Crystal	Symmetry	lab value	Theory	Result
MgAlCrS4	#74	-	DFT (r2SCAN)	shear modulus μ 38.6 GPa; modulus of elasticity in tension 101 GPa; negative ratio of transverse to axial strain 0.31; theoretical density 2.92 g/cm3; bulk modulus under hydrostatic loading 87.6 GPa; A^U 0.97
MgIrZn4	#191	-	DFT (r2SCAN)	shear modulus μ 63.3 GPa; modulus of elasticity in tension 161 GPa; negative ratio of transverse to axial strain 0.27; theoretical density 9.16 g/cm3; bulk modulus under hydrostatic loading 113 GPa; A^U 0.15
HoMoO4F	#14	-	DFT (r2SCAN)	shear modulus μ 42.5 GPa; modulus of elasticity in tension 111 GPa; negative ratio of transverse to axial strain 0.31; theoretical density 5.94 g/cm3; bulk modulus under hydrostatic loading 95.8 GPa; A^U 0.13
Hf4Zr8C8S5	#6	-	DFT (r2SCAN)	shear modulus μ 121 GPa; modulus of elasticity in tension 292 GPa
MnSnO4	I41md	-	r2SCAN+U	shear modulus μ 102 GPa; modulus of elasticity in tension 265 GPa
Sr19SiO20	#4	-	DFT (r2SCAN)	shear modulus μ 46 GPa; modulus of elasticity in tension 116 GPa
SrLa2SnO6	#148	-	DFT (r2SCAN)	shear modulus μ 49.2 GPa; modulus of elasticity in tension 127 GPa; negative ratio of transverse to axial strain 0.29; theoretical density 6.16 g/cm3; bulk modulus under hydrostatic loading 95.5 GPa; A^U 1.0
AgCuGa2Se4	#82	-	DFT (r2SCAN)	shear modulus μ 24.1 GPa; modulus of elasticity in tension 64.1 GPa; negative ratio of transverse to axial strain 0.33; theoretical density 5.58 g/cm3; bulk modulus under hydrostatic loading 63.6 GPa; A^U 0.75
Zr2Cu	#12	-	DFT (r2SCAN)	shear modulus μ 31.2 GPa; modulus of elasticity in tension 85.6 GPa; negative ratio of transverse to axial strain 0.37; theoretical density 6.99 g/cm3; bulk modulus under hydrostatic loading 108 GPa; A^U 2.2
Hf2ZrPd4P4	Pm	-	DFT (r2SCAN)	shear modulus μ 68.1 GPa; modulus of elasticity in tension 178 GPa; negative ratio of transverse to axial strain 0.30; theoretical density 9.03 g/cm3; bulk modulus under hydrostatic loading 150 GPa; A^U 0.28
Ac2O3	P-3m1	density = 9.19 g/cm³ (hexagonal, 293 K)	DFT (r2SCAN)	shear modulus μ 40.0 GPa; modulus of elasticity in tension 107 GPa; negative ratio of transverse to axial strain 0.33; theoretical density 9.09 g/cm3; bulk modulus under hydrostatic loading 102 GPa; A^U 2.0
Mg2GeS4	#62	-	DFT (r2SCAN)	shear modulus μ 32 GPa; modulus of elasticity in tension 81 GPa
MnFeSbO6	#31	-	r2SCAN+U	shear modulus μ 106 GPa; modulus of elasticity in tension 270 GPa
Mg6NiBi2	#189	-	DFT (r2SCAN)	shear modulus μ 23.4 GPa; modulus of elasticity in tension 60.2 GPa; negative ratio of transverse to axial strain 0.28; theoretical density 5.12 g/cm3; bulk modulus under hydrostatic loading 46.5 GPa; A^U 0.18
C6H14Cl4N4	#58	-	r2SCAN+rVV10	shear modulus μ 9.4 GPa; modulus of elasticity in tension 25.2 GPa; negative ratio of transverse to axial strain 0.34; theoretical density 1.68 g/cm3; bulk modulus under hydrostatic loading 25.0 GPa; A^U 3.3
MnB	#63	-	DFT (r2SCAN)	shear modulus μ 197 GPa; modulus of elasticity in tension 469 GPa